GFN1-xTB (tight binding) predicts that Co3PtSi4 (R3) has a volume of the unit cell (hexagonal axes, Z = 3) of 301.8 Å³.
PET-OMAD-S (machine-learned potential) predicts that Mo<sub>4</sub>Ag (P-1) has a volume of the unit cell of 78.07 Å³, a number of atoms in the cell of 5 and a volume per atom of 15.61 Å³.
MACE-MPA-0 (machine-learned potential) gives Mg<sub>4</sub>Se<sub>3</sub>S (Pm-3m) a volume of the unit cell of 160.7 Å³, a number of atoms in the cell of 8 and a volume per atom of 20.08 Å³.
DFT (LDA) predicts that 4H-germanium carbide (P6<sub>3</sub>mc) has a volume of the unit cell of 93.81 Å³, a number of atoms in the cell of 8 and a volume per atom of 11.73 Å³.
DFT-PBEsol gives NaBe<sub>4</sub>P<sub>3</sub> (C2/m) a volume of the unit cell of 226.4 Å³ and a number of formula units Z of 2.
DFT-PBEsol predicts that Pd<sub>4</sub>Ag (C2/m) (remark: doubtful: it relaxed to a cell whose proportions differ from the given one's by over 8%) has a volume of the unit cell (Z = 2) of 149.3 Å³ and a volume per atom of 14.93 Å³.
DFT-r2SCAN predicts that iron monostannide (Cmmm) has a volume of the unit cell (Z = 6) of 220.2 Å³.
DFT-r2SCAN predicts that Hf<sub>2</sub>TaNbN<sub>4</sub> (P-6m2) has a volume of the unit cell (8 atoms) of 88.35 Å³.
r²SCAN+U gives Ba2MgTiO5 (Ima2) a volume of the unit cell (36 atoms) of 538.9 Å³.
PET-MAD-S 1.6 (machine-learned potential) gives niobium monophosphide (I4<sub>1</sub>md) a volume of the unit cell (8 atoms) of 127.8 Å³.
PET-OMat-S (machine-learned potential) gives CaF2 (Fm-3m) a volume of the unit cell of 167.9 Å³ and a number of formula units Z of 4.
DFT-r2SCAN gives Ba2TiRuO6 (P4/mmm) (remark: doubtful) a volume of the unit cell of 128.1 Å³ and a number of atoms in the cell of 10.
HISS gives CoFe<sub>8</sub> (I4/mmm) a volume of the unit cell (Z = 2) of 181.9 Å³.
DFT-r2SCAN predicts that BiCd<sub>2</sub>InO<sub>6</sub> (R3) has a volume of the unit cell (hexagonal axes, Z = 3) of 408.9 Å³ and a volume per atom of 13.63 Å³.
DFT-PBEsol gives CuIn2AsS2 (I-4m2) a volume of the unit cell of 277.3 Å³ and a number of formula units Z of 2.
optB86b-vdW gives Sr2CuO4 (I4/mmm) a volume of the unit cell (14 atoms) of 183.8 Å³ and a volume per atom of 13.13 Å³.
DFT-r2SCAN gives chrysoberyl (beryllium aluminium oxide) a volume of the unit cell of 227.6 Å³, a number of atoms in the cell of 28 and a volume per atom of 8.130 Å³.
PET-OMAD-S (machine-learned potential) gives TaWO<sub>5</sub> (C2/c) (remark: doubtful: it relaxed to a cell whose proportions differ from the given one's by over 8%) a volume of the unit cell of 338.5 Å³, a number of formula units Z of 4 and a volume per atom of 12.09 Å³.
PBE+U gives CrMnSbO<sub>6</sub> (P4<sub>2</sub>nm) a volume of the unit cell (Z = 2) of 193.5 Å³ and a volume per atom of 10.75 Å³.
DFT-PBEsol predicts that Ti<sub>3</sub>FeRh<sub>2</sub> (P4/mmm) has a volume of the unit cell of 82.59 Å³ and a number of atoms in the cell of 6.
DFT-PBEsol predicts that FeNiPd<sub>2</sub>P<sub>2</sub> (P-4m2) has a volume of the unit cell (6 atoms) of 73.70 Å³.
PET-OMAD-S (machine-learned potential) predicts that simple cubic elemental bismuth (Pm-3m) has a volume of the unit cell of 33.33 Å³ and a number of atoms in the cell of 1.
r²SCAN+rVV10 gives Rb<sub>2</sub>Zn<sub>3</sub>SiAs<sub>4</sub> (C222) a volume of the unit cell (Z = 2) of 475.8 Å³.
DFT-PBEsol gives Mo<sub>2</sub>RhNi (P4/mmm) a volume of the unit cell (Z = 1) of 54.09 Å³.